{"compound": "LaSrON", "space_group": "P4/mmm, tetragonal", "method": "a calculation of effective masses (r²SCAN on HSE06's structure, without spin-orbit coupling)", "avg. m_h* [mₑ]": 0.65, "conduction-band density of states effective mass [mₑ]": 0.50, "lightest principal electron mass [mₑ]": 0.29, "electron effective mass in the heaviest direction [mₑ]": 1.62, "energy separation to the next conduction band at the CBM [eV]": 2.46, "hole DOS mass [mₑ]": 1.43}
{"compound": "ordered Ga₀.₅Al₀.₅P₀.₇₅As₀.₂₅", "space_group": "Amm2, orthorhombic", "method": "PBE", "E_form [eV/atom]": -0.5}